First-principles data

At the r2SCAN+rVV10 level, amorphous Si–Al–O (22.4 at.% Si, 13.1 at.% Al and 64.5 at.% O) (remark: a learned potential made the glass) shows an electronic dielectric constant of 2.25 and a static dielectric constant of 4.68.
According to r2SCAN+rVV10, amorphous Si–Y–B–O–N (22.3 at.% Si, 16.3 at.% Y, 2 at.% B, 33.8 at.% O and 25.5 at.% N) (remark: a learned potential made the glass) has an electronic dielectric constant of 3.74 and a static dielectric constant of 12.5.
According to r2SCAN+rVV10, amorphous Ga–Si–W–In–O (14.2 at.% Ga, 10.2 at.% Si, 6.8 at.% W, 2.7 at.% In and 66.1 at.% O) (remark: a learned potential made the glass; the cells have voids) has an electronic dielectric constant of 2.99 and a static dielectric constant of 7.76.
At the r2SCAN+rVV10 level, amorphous Ga–In–O (26.4 at.% Ga, 13.6 at.% In and 60 at.% O) (remark: a learned potential made the glass) shows an electronic dielectric constant of 3.91 and a static dielectric constant of 13.3.
According to r2SCAN+rVV10, amorphous Hf65Ta35 oxide (remark: a learned potential made the glass) has an electronic dielectric constant of 4.48 and a static dielectric constant of 20.0.
According to r2SCAN+rVV10, amorphous B–O–Ba–Al (29.8 at.% B, 58.5 at.% O, 7.3 at.% Ba and 4.4 at.% Al) (remark: a learned potential made the glass) has an electronic dielectric constant of 2.50 and a static dielectric constant of 6.58.
According to r2SCAN+rVV10, amorphous Bi–Pb–O (28.3 at.% Bi, 14.6 at.% Pb and 57.1 at.% O) (remark: a learned potential made the glass; the cells have voids) has an electronic dielectric constant of 5.10 and a static dielectric constant of 24.3.
At the r2SCAN+rVV10 level, amorphous Al91Mg9 oxide (remark: a learned potential made the glass) shows an electronic dielectric constant of 2.82 and a static dielectric constant of 9.36.
According to r2SCAN+rVV10, amorphous Si–Ca–Zr–O–N (25.1 at.% Si, 9.2 at.% Ca, 2.6 at.% Zr, 59.9 at.% O and 3.2 at.% N) (remark: a learned potential made the glass) has an electronic dielectric constant of 2.64 and a static dielectric constant of 7.64.
According to r2SCAN+rVV10, amorphous GeAsTeSe (atomic ratio Ge:As:Te:Se = 25:14:6:55) (remark: a learned potential made the glass) has an electronic dielectric constant of 8.09 and a static dielectric constant of 12.1.
According to r2SCAN+rVV10, amorphous Si–P–Mg–O (23.8 at.% Si, 5.4 at.% P, 4.8 at.% Mg and 66 at.% O) (remark: a learned potential made the glass) has an electronic dielectric constant of 2.26 and a static dielectric constant of 4.82.
According to r2SCAN+rVV10, amorphous Al–Hf–Si–Sc–O (11.5 at.% Al, 11.1 at.% Hf, 9.3 at.% Si, 3.9 at.% Sc and 64.1 at.% O) (remark: a learned potential made the glass) has an electronic dielectric constant of 3.24 and a static dielectric constant of 10.2.
According to r2SCAN+rVV10, amorphous SiSe (atomic ratio Si:Se = 29:71) (remark: a learned potential made the glass) has an electronic dielectric constant of 4.86 and a static dielectric constant of 6.24.
At the r2SCAN+rVV10 level, amorphous Si–Zr–O (26 at.% Si, 7.3 at.% Zr and 66.7 at.% O) (remark: a learned potential made the glass) shows an electronic dielectric constant of 2.56 and a static dielectric constant of 5.92.
At the r2SCAN+rVV10 level, amorphous PSeS (atomic ratio P:Se:S = 11:62:27) (remark: a learned potential made the glass) shows an electronic dielectric constant of 6.21 and a static dielectric constant of 8.18.
According to r2SCAN+rVV10, amorphous Sn–Ga–In–O (24.9 at.% Sn, 5.3 at.% Ga, 4.9 at.% In and 65 at.% O) (remark: a learned potential made the glass) has an electronic dielectric constant of 4.25 and a static dielectric constant of 15.1.